Computed values

With r2SCAN+rVV10, we obtain for CsSiN2H [Cmcm, #63] a unit cell volume of 975.6 Å³ and a number of formula units Z of 12.

With PBE+D3(BJ), we obtain for magnesium tin nitride [P3m1, #156] a conventional cell volume of 56.28 Å³ and a number of atoms in the cell of 4.